Computed values

[r2SCAN+rVV10] Ba3As2S8 (P-3m1, trigonal): C11 = 62.7 GPa, C12 = 29.6 GPa, C13 = 14.9 GPa, C33 = 104 GPa, C44 = 16.6 GPa, C14 = 0.2 GPa
[r2SCAN] PdIrTe3 (Cmc21): C44 = 37.0 GPa, C55 = 42.9 GPa, C66 = 34.3 GPa
[r2SCAN] Sc2CrRh5B2 (P4/mbm): C11 = 296 GPa, C12 = 142 GPa, C13 = 157 GPa, C33 = 291 GPa, C44 = 93.7 GPa, C66 = 99.4 GPa
[r2SCAN+rVV10] Ho2Te5 (Cmcm, orthorhombic): C44 = 19.7 GPa, C55 = 47.3 GPa, C66 = 19.4 GPa
[r2SCAN] PtAu2Sn2Ge2 (C2/m, monoclinic): C46 = 21.1 GPa
[r2SCAN] MgCuAgAl (F-43m, cubic): C11 = 125 GPa, C12 = 84.8 GPa, C44 = 70.2 GPa
[r2SCAN] CoPtSi4 (R-3m, rhombohedral): C11 = 257 GPa, C12 = 122 GPa, C13 = 152 GPa, C33 = 252 GPa, C44 = 57.4 GPa, C14 = -28.2 GPa
[r2SCAN] Ni12Ga3Si (P4/mmm, tetragonal): C11 = 292 GPa, C12 = 172 GPa, C13 = 170 GPa, C33 = 292 GPa, C44 = 137 GPa, C66 = 137 GPa